First-principles data

HgY3Te2 (space group Immm) by linear response in r2SCAN => electron-phonon coupling parameter λel-ph 0.25
Mg3B2 (space group R-3m), spin-orbit: if heavy by linear response in r2SCAN => electron-phonon coupling parameter λel-ph 0.20
Ti4GeSi7 (space group I212121) by linear response in r2SCAN => electron-phonon coupling parameter λel-ph 0.30
ordered ScSe0.75S0.25 (space group Cmmm) by linear response in r2SCAN => electron-phonon coupling parameter λel-ph 0.55
NbTi6CN6 (space group R3m) by linear response in PBEsol => electron-phonon coupling parameter λel-ph 0.72